At the DFT-r2SCAN level, strontium niobium oxynitride (space group P4mm) shows a mean atomic volume of 14 Å3/atom. At the DFT-r2SCAN level, In(SeO4)F (space group C2/m) shows a density of states effective mass for electrons of 0.48 m_0, an effective conduction band density of states (300 K) of 8.2e+18 cm⁻³, an energy separation between the two lowest conduction bands of 1.57 eV, a hole mass of 4.9 m_0, a hole density-of-states effective mass of 9.3 m_0 and a N_V (300 K) of 7.1e+20 cm⁻³. At the DFT-r2SCAN level, the Zr_Ga–Ge_Ga complex in monoclinic gallia shows a complex binding energy (positive = bound) for Ge_Ga^+1 + Zr_Ga^+1 ⇌ (Ge_Ga-Zr_Ga)^+2 of -0.31 eV. At the DFT-HSE06 level, Cs2Sb2TeS3 (space group P-1) shows a calculated energy gap of 2.1 eV. At the DFT-r2SCAN level, V2RhPd6 (space group C2/m) shows a main component V_zz of the EFG tensor at V of 1.60 ×10²¹ V/m², an EFG asymmetry parameter η at the V site of 0.54, a V quadrupolar coupling constant C_Q (absolute value) of 2.01 MHz, a highest nuclear quadrupole resonance frequency of vanadium of 0.418 MHz, a main component V_zz of the EFG tensor at Rh of -6.28 ×10²¹ V/m² and an EFG asymmetry parameter η at the Rh site of 0.04. According to DFT-PBEsol, Mn2SnPb3 (space group Fmm2) (-1.2% biaxial strain in the (001) plane) has a unit-cell edge length a of 5.465 Å, a cell parameter along the b axis of 9.479 Å, a c-axis length of 9.843 Å, a density of 11.08 g/cm^3, a mean nearest-neighbor separation of 2.831 Å and a shortest Mn–neighbor distance in the first coordination shell of 2.732 Å. At the DFT-r2SCAN level, the (101) Ru2Zn3Sn2 surface (space group Pnma) (Zn termination above Ru) shows an E_surf of 1.5 J m-2. At the DFT-r2SCAN level, stannite Cu2CdGeSe4 (space group I-42m) shows a main component V_zz of the EFG tensor at Ge of -0.40 ×10²¹ V/m², an EFG asymmetry parameter η at the Ge site of 0.00, a Ge quadrupolar coupling constant C_Q (absolute value) of 1.91 MHz, a highest nuclear quadrupole resonance frequency of germanium of 0.318 MHz, a main component V_zz of the EFG tensor at Se of 27.4 ×10²¹ V/m² and an EFG asymmetry parameter η at the Se site of 0.25. At the r2SCAN+U level, LiFeSe4O10 (space group Pnc2) shows a stiffness matrix element C11 of 70.6 GPa, a stiffness matrix element C12 of 43.6 GPa, a stiffness matrix element C13 of 32.7 GPa, a stiffness matrix element C22 of 112 GPa, a stiffness matrix element C23 of 36.0 GPa and a stiffness matrix element C33 of 125 GPa. At the r2SCAN+rVV10 level, the tetragonal tellurium dioxide (101)/tetragonal Ba2ZnN2(001) interface shows a separation work of 1.53 J m-2 and a d_min (film–substrate) of 1.94 Å. According to DFT-r2SCAN, La3Mg9Ag2 (space group Immm) has a ⟨q_Bader⟩(La) of 0.88 e, a ⟨q_Bader⟩(Mg) of 0.26 e and a ⟨q_Bader⟩(Ag) of -2.50 e. According to DFT-r2SCAN, GdNi4P2 (space group P42/mnm) has a main component V_zz of the EFG tensor at Gd of -7.09 ×10²¹ V/m², an EFG asymmetry parameter η at the Gd site of 0.07, a Gd quadrupolar coupling constant C_Q (absolute value) of 218 MHz, a highest nuclear quadrupole resonance frequency of gadolinium of 109 MHz, a main component V_zz of the EFG tensor at Ni of -1.74 ×10²¹ V/m² and an EFG asymmetry parameter η at the Ni site of 0.17. At the r2SCAN+rVV10 level, the (001) surface of KHgSbS3 (space group C2/c) (ending in K over Sb) shows an outward relaxation of surface K atoms relative to the slab center of -0.04 Å. According to WC, ScPt5P (space group P4/mmm) has a density of states within about 0.2 eV of the Fermi energy of 0.213 states/eV per atom. At the DFT-r2SCAN level, Fe2PdAl2B2 (space group Cmmm) shows a magnetization M of 0.0 Bohr magnetons per atom. In the lab, KS3 (phase not stated) shows a density of 2.21 g/cm³. According to r2SCAN+rVV10, KS3 (space group P21/c) has a modulus of rigidity of 7.5 GPa, a modulus of elasticity in tension of 19.1 GPa, a Poisson's ratio σ of 0.28, a density of 2.11 g/cm^3, a modulus of hydrostatic compression of 14.2 GPa and an elastic anisotropy index Aᵁ of 1.3. According to r2SCAN+rVV10, glassy In0.54Sn0.25Zn0.21O1.52 (remark: a learned potential made the glass) has a density of 6.68 g/cm^3. At the DFT-r2SCAN level, magnesium dodecaboride (space group Fm-3m) shows a main component V_zz of the EFG tensor at Mg of 0.00 ×10²¹ V/m², a main component V_zz of the EFG tensor at B of 1.51 ×10²¹ V/m², an EFG asymmetry parameter η at the B site of 0.83, a B quadrupolar coupling constant C_Q (absolute value) of 1.48 MHz and a highest nuclear quadrupole resonance frequency of boron of 0.821 MHz. According to DFT-r2SCAN, the (201) NaLi2Ag2 surface (space group P4/mmm) has an electron work function of 2.9 eV. At the the study of a defect in HSE06 (with r2SCAN+rVV10's lattice and size correction) level, V_Se in LiCuCdSiSe4 (space group I-4) shows an E_C − E_D (HSE06) of 2.04 eV, a HSE06 acceptor ionisation energy of the defect, measured from the top of the valence band of 2.21 eV and a HSE06 energy separation between the deepest anion vacancy level and the nearer band edge of 0.47 eV. According to DFT-r2SCAN, Cu4Au (space group Immm) has an imaginary dielectric function ε_2 (interband only) at 0.5 eV of 79, an imaginary dielectric function ε_2 (interband only) at 0.75 eV of 24, an imaginary dielectric function ε_2 (interband only) at 1 eV of 10, an imaginary dielectric function ε_2 (interband only) at 1.25 eV of 4.6, an imaginary dielectric function ε_2 (interband only) at 1.5 eV of 3.0 and an imaginary dielectric function ε_2 (interband only) at 2 eV of 8.8. According to r2SCAN+rVV10, Y6SnGe2Te3 (space group C2/m) has a CIE 1976 lightness of 67, a CIELAB red-green coordinate a* of 1, a CIELAB b* (+ yellow, − blue) of 3 and a colour coordinate C* (CIELAB) of 3. According to G0W0 with spin-orbit coupling, Ba2GeTe2Se2 (space group Pnma) has a calculated energy gap of 2.2 eV. According to DFT (LDA), Cr5B3 (space group I4/mcm) (+2.25% shear strain between [001] and [100]) has a density of states within about 0.4 eV of the Fermi energy of 0.825 states/eV per atom.